Computed values

ScMg2Zn (Cmcm, #63)
functional: r2SCAN
imaginary part of the interband dielectric function at 3 eV: 11
imaginary part of the interband dielectric function at 5 eV: 6.6